Crystal	Symmetry	System	Functional	Remark	Result
Sr2Pd2Sn3	C2/m	-	r2SCAN	-	shear modulus μ 23.5 GPa; Young's modulus 61.8 GPa; Poisson's coefficient ν 0.31; theoretical density 6.97 g/cm^3; bulk modulus −V(∂P/∂V) 53.2 GPa; universal elastic anisotropy (A_U) 0.79
La4PtBr5	P-1	-	r2SCAN+rVV10	-	energy separation to the next valence band of the same spin 0.00 eV
film of P6/mmm Li3N(10-10) on F-43m GaP(110)	-	-	r2SCAN+rVV10 with HSE06 band edges	-	band offset VBM(Li3N) − VBM(GaP) 0.855 eV; band offset CBM(Li3N) − CBM(GaP) 0.649 eV
ScZrN2	R-3m	-	r2SCAN	-	enthalpy of formation -2.10 eV/atom
ScNi4Ag	F-43m	-	r2SCAN	metallic, and in good metals electrons carry most of the heat	ratio of bulk to shear moduli (K/G) 2.03; longitudinal wave velocity 5.76 km/s; speed of sound (transverse waves) 3.14 km/s; Debye sound velocity v_D 3.51 km/s; Debye temperature θ_D 445 K; minimum lattice thermal conductivity κ_min 1.2 W m⁻¹ K⁻¹
C18H18CuN8O16	P-1	-	r2SCAN+rVV10	-	effective density of states in the valence band at 300 K 1.4e+20 per cm³; energy separation to the next valence band of the same spin 0.29 eV; magnitude of the VBM offset between spin channels 0.21 eV
CrWN2(11-20) slab	R3m	film thickness 7.1 Å	HSE06	not the ground state	net magnetic moment μ 0.91 μB per atom
BiScO4	Cmmm	-	r2SCAN	-	clamped-ion dielectric permittivity ε(∞) 5.39; ε_0 − ε_∞ 11.6; index of refraction 2.32; linear birefringence 0.288; reflectance in the transparent region below the gap 0.158; electronic polarizability volume 11.0 Å³ per formula unit
amorphous Ba45Te55 oxide	-	-	r2SCAN+rVV10	a learned potential made the glass; this method failed its lab check; its conductivities tend to be low	600 K thermal conductivity by the Allen-Feldman (AF) method 0.403 W m⁻¹ K⁻¹
α-Si3N4	P31c	interstitial Cr, in the growth that favours it most	r2SCAN with HSE06 band edges	further charges may be stable	energy of formation for net charge -3 with the electron chemical potential at the VBM 21.34 eV; energy of formation for net charge -4 with the electron chemical potential at the VBM 27.81 eV
Pt2B	Pnnm	-	r2SCAN	-	platinum 5d occupation number per atom 8.9; occupied Pt 5d band center relative to the Fermi level -3.46 eV; boron 2p occupation number per atom 2.5; occupied B 2p band center relative to the Fermi level -5.14 eV
double perovskite Dy2NiMnO6	-	T/K = 600	r2SCAN+U	-	Λ_median of heat-carrying phonons 30 nm; median phonon group velocity (heat-carrying modes) 3.0 km/s; median phonon scattering time for heat-carrying modes 7.9 ps